With r²SCAN, we obtain for NbMoO5 [P4/nmm] an a of 6.999 Å and a lattice constant c of 4.003 Å.
Calculations on tavorite LiFeSO4F (at 300 K) with r2SCAN+U yield a frequency at 50% cumulative lattice thermal conductivity for 100 nm grains of 67 1/cm.
Calculations on I on O's site in amorphous ZrO2 (mean over sites) with HSE (remark: this method missed its lab check; a learned potential made the glass; only 3 of 6 sites gave a value) yield a vertical trap level above the valence band edge for q = 0 → +1 of 3.60 eV and an unrelaxed charge transition level, energy below E_CBM, 0 → +1 in the 0 geometry of 1.68 eV.
With r2SCAN+rVV10, we obtain for monoclinic CuBa5C2O2 [#6] (remark: the magnetic order is undecided) a magnetization M of 0.04 Bohr magnetons per atom.
Calculations on Cr3Si-type SnMo3 (-0.8% biaxial strain in the (110) plane) with PBEsol+DMFT yield a largest paramagnetic-state d-shell local moment at long times of 0.093 μ_B, a max. d-shell μ_inst of 1.765 μ_B and a quasiparticle mass enhancement 1/Z of 1.119.
Calculations on cubic ZnAuCuTi [#216] with r²SCAN yield a Fermi-level DOS including spin-orbit effects of 0.45 per eV per atom.
Calculations on BaCu4S3(010)/NaTmS2(0001) with r2SCAN+rVV10 with HSE06 band edges (remark: 4f levels left out) yield a VBM of BaCu4S3 relative to NaTmS2 of 1.75 eV and a CBM of BaCu4S3 relative to NaTmS2 of -0.55 eV.
Calculations on Sn interstitial migration in α-quartz SiO2 [#154] (net charge 0) with r²SCAN (remark: r2SCAN's barrier changed by +0.57 eV from the smaller supercell to the larger, so it may not be converged in the cell's size; The lowest form's or the saddle's largest moves, in the smaller cell and then in HSE06, add up to over 0.8 Å, so HSE06's value is less sure) yield an E_mig along [0 0 1] of 0.93 eV and an upper bound to the energy barrier for migration in three dimensions of 1.62 eV.
Calculations on tetragonal Sn7Fe5 [#107] with r²SCAN yield an E_f of 0.16 eV/atom.
With r2SCAN+rVV10, we obtain for trigonal Hg2SeS [#156] a Pugh's ratio B/G of 4.59, a longitudinal wave velocity of 3.06 km/s, a transverse sound velocity of 1.26 km/s, a Debye-averaged speed of sound of 1.42 km/s, a Debye temp. of 141 K and a minimum lattice thermal conductivity κ_min of 0.34 W/(m·K).
With r²SCAN, we obtain for monoclinic ScY5N6 [#12] a static dielectric constant ε_0 of 111.0.
Calculations on monoclinic OsTb4Cl4 [#15] with r2SCAN+rVV10 yield a 5d-projected electron count per Tb site in the occupied bands of 1.9, a mean energy of the filled terbium 5d states measured from the valence band edge of -2.70 eV, a 5d-projected electron count per Os site in the occupied bands of 6.9, a mean energy of the filled osmium 5d states measured from the valence band edge of -2.42 eV, a 3p-projected electron count per Cl site in the occupied bands of 5.4 and a mean energy of the filled chlorine 3p states measured from the valence band edge of -6.38 eV.
With r²SCAN, we obtain for the (110) surface of tetragonal W4Nb5 [#139] a workfunction of 4.64 eV.
With r2SCAN+rVV10, we obtain for triclinic C11H5F4NO [#2] an electron effective mass for density of states calculations of 6.4 m0, an effective density of states in the conduction band at 300 K of 4e+20 per cm³, a gap to the next-higher conduction band of 0.14 eV, an effective hole mass of 9.9 m0, a density of states effective mass of holes of 7.6 m0 and an effective density of states in the valence band at 300 K of 5.3e+20 per cm³.
Calculations on orthorhombic Au3Rb5O2 [#55] with r2SCAN+rVV10 yield a conduction-band effective mass along c of 0.50 m0, an effective electron mass in the b direction of 0.78 m0 and an effective mass of electrons along the crystallographic a axis of 0.92 m0.
Calculations on tetragonal SnBa3S5 [#140] with r2SCAN+rVV10 (remark: has imaginary modes) yield a lowest phonon frequency ω_min (imaginary shown as negative) of -55 1/cm, a frequency of the highest phonon mode of 423 1/cm and a maximum longitudinal phonon frequency at the Gamma point of 423 1/cm.
Calculations on monoclinic Mg2Ba2P3 [#12] (at 300 K) with r2SCAN+rVV10 yield a lattice thermal conductivity (κ_l) along [100] of 2.7 W/(m·K), a κ_L along b of 4.2 W/(m·K) and a κ_ph ∥ c of 2.5 W/(m·K).
Calculations on tetragonal Al3GaAg4Ca2 [#115] with r²SCAN yield a spectral position of the reflectivity minimum of 740 nm and a reflectance at the dip of 73 %.
Calculations on ScInN2 [R-3m] (+1.5% biaxial strain in the (0001) plane, other dimensions held) with HSE yield a calculated band gap of 2.24 eV.
Calculations on amorphous Zn50In39Sn11 oxide with r2SCAN+rVV10 (remark: a learned potential made the glass) yield a specific heat capacity in the harmonic approximation at 500 K of 0.472 J/g·K and a specific heat capacity in the harmonic approximation at 600 K of 0.484 J/g·K.
With Meep, on r2SCAN, we obtain for Ho3PS2 [Immm] an ER of the wire-grid polarizer (WGP) at 365 nm of 9.0 dB and a transmittance of the wire-grid polariser at a wavelength of 365 nm of 77 %.
With r²SCAN, we obtain for the Ge/Si(001) heterojunction with Zn on an interfacial Ge or Si site (0.84×10¹⁴ per cm²) a segregation energy relative to bulk silicon of -0.87 eV and a segregation energy relative to bulk germanium of 0.17 eV.
Calculations on ilmenite-type ZnSnO3 [R-3] (+3% biaxial strain in the (0001) plane) with r²SCAN yield an E_strain of 23.14 meV/atom and a mean biaxial stress (tension positive) of 10.55 GPa.
Calculations on cubic Al3Ac3Lu2O12 [#230] with r²SCAN yield an average volume per atom of 14.1 Å^3/atom.
Calculations on Mg3Pt2In [Fd-3m] with r²SCAN yield a calculated band gap of 0.00 eV.
Calculations on Fm-3m Cu(111) on P63/m Ba4Ta2O9(0001) with r2SCAN+rVV10 yield a closest atomic contact across the interface of 3.10 Å and an interfacial dipole energy of 1.23 eV.
With r2SCAN+rVV10, we obtain for Ba6Rh2AsBr3 [C2/m] a ⟨V_Bader⟩(Ba) of 29.6 Å^3, a ⟨V_Bader⟩(Rh) of 38.4 Å^3, a ⟨V_Bader⟩(As) of 43.8 Å^3 and a ⟨V_Bader⟩(Br) of 42.7 Å^3.
With r2SCAN with HSE06 band edges, we obtain for Ga on the Zn site in stannite GaZn2CuSe4 [#121] (in the growth that favours it most) a formation energy at the VBM for charge state +1 of -0.67 eV, a formation energy at the VBM for charge state 0 of 1.11 eV and a formation energy at the VBM for charge state -1 of 3.26 eV.
Calculations on interstitial Al in GaAl4P5 [Imm2] with r2SCAN with HSE06 band edges (remark: further charges may be stable) yield a (0/+) CTL above the VBM of 2.23 eV and a (0/+) CTL below the CBM of 0.05 eV.
With r²SCAN, we obtain for zircon-type ErAsO4 a hole eff. mass (ab plane) of 2.5 m0 and a hole effective mass along the c axis of 6.1 m0.
With HSE, we obtain for monoclinic MgK4S3 [#12] a calculated minimum direct band gap of 3.63 eV, a crystal density of 1.96 g/cm^3 and a formation energy with respect to competing phases of 85 meV/atom.
With r²SCAN, we obtain for monoclinic K2B2S7 [#15] a 3p-projected electron count per K site in the occupied bands of 6.0, a mean energy of the filled potassium 3p states measured from the valence band edge of -13.14 eV, a 2p-projected electron count per B site in the occupied bands of 2.3, a 3p-projected electron count per S site in the occupied bands of 4.4 and a mean energy of the filled sulfur 3p states measured from the valence band edge of -2.88 eV.